{"formula": "cubic Sc2O3", "sg": "Ia-3", "case": "F on O's site next to interstitial H", "xc": "r2SCAN", "transition level above valence band (+2/0) [eV]": 2.67, "transition level above valence band (0/-1) [eV]": 4.64, "transition level above valence band (-1/-2) [eV]": 4.80}
{"formula": "trigonal rubidium silver palladium chloride RbAgPdCl6", "sg": "P312, no. 149", "xc": "r²SCAN+rVV10", "field gradient Vzz (Cl) [×10²¹ V/m²]": 26.4, "field gradient's asymmetry (Cl)": 0.26, "quadrupole coupling size (Cl) [MHz]": 52.1, "highest NQR line (Cl) [MHz]": 26.3}
{"formula": "Ni3Fe4(PO4)6", "sg": "P-1", "xc": "r²SCAN+U", "electrons per atom (filled shells, O 2p)": 5.1, "band centre from the valence band top (filled shells, O 2p) [eV]": -3.12}
{"formula": "rhombohedral Sb4Te3", "sg": "R-3m, no. 166", "xc": "r²SCAN+rVV10", "nearest neighbours (Sb–Sb) [Å]": 2.92, "nearest neighbours (Sb–Te) [Å]": 3.01}
{"formula": "CsK2OI", "sg": "P4/mmm", "xc": "HSE06", "theoretical least direct gap [eV]": 1.67, "theoretical band gap with spin-orbit coupling [eV]": 1.67, "theoretical least direct gap with spin-orbit coupling [eV]": 1.67}
{"formula": "tetragonal lanthanum rhodium iridium silicide La2RhIr3Si4", "sg": "P-4m2, no. 115", "case": "193Ir Mössbauer spectroscopy", "xc": "r2SCAN", "mean isomer shift against Ir metal [mm/s]": -0.04}
{"formula": "orthorhombic rubidium cobalt chromium sulfide Rb2CoCrS4", "sg": "Fddd, no. 70", "xc": "r²SCAN+rVV10", "mean electron effective mass [m_e]": 4.90}
{"formula": "monoclinic Zn(N3)2", "sg": "P21/c, no. 14", "case": "N vacancy, 4e site (0.41, 0.57, 0.82), in equilibrium with the decomposition products of the host", "xc": "r²SCAN+rVV10 with HSE06 band edges", "formation energy with Fermi level in mid gap [eV]": -0.54}
{"formula": "Hf3TaN4", "sg": "Pmm2", "xc": "r2SCAN", "longest distance from Hf to its first shell of neighbours [Å]": 2.274}
{"formula": "AgRuF7", "sg": "P21/c", "xc": "r²SCAN+rVV10", "energy above hull [meV/atom]": 0.0, "cohesive energy [eV/atom]": 3.56, "density [g/cm³]": 4.65}
{"formula": "RhIr5", "sg": "P4/mmm", "xc": "r2SCAN", "states at the Fermi level per eV per atom of its element (Rh 4d)": 0.97, "states at the Fermi level per eV per atom of its element (Ir 5d)": 0.84}
{"formula": "orthorhombic ordered Al0.5In0.5Sc", "sg": "Pmmm, no. 47", "xc": "r2SCAN", "density of states within about 0.2 eV of the Fermi level [states/eV per atom]": 0.788, "mean Fermi velocity [10⁵ m/s]": 2.977, "Drude plasma energy (mean over directions) [eV]": 3.595, "resistivity times mean free path, ρλ (mean over directions) [10⁻¹⁶ Ω m²]": 16.05}